Computed values

Crystal & Symmetry & Method & Result \\
\hline
CuSnO2 & Cm & LDA & unit cell volume 219.4 Å³; number of atoms in the cell 16 \\
ordered MoS0.25Se1.5Te0.25 & Pm & PBE+D3(BJ) & volume of the conventional unit cell (12 atoms) 239.8 Å³ \\
nickel disilicide (NiSi2) & P4/mmm & GGA-PBEsol & cell volume 38.82 Å³; number of atoms in the cell 3 \\
ScSb3Se2Te4 & Pm & PBE+D3(BJ) & cell volume 289.7 Å³; number of atoms in the cell 10 \\